## orthorhombic lithium calcium arsenide (LiCaAs) (space group Pnma)
r2SCAN meta-GGA results
stiffness matrix element C11: 109 GPa
stiffness matrix element C12: 20.7 GPa
stiffness matrix element C13: 16.6 GPa
stiffness matrix element C22: 111 GPa
stiffness matrix element C23: 38.8 GPa
stiffness matrix element C33: 58.4 GPa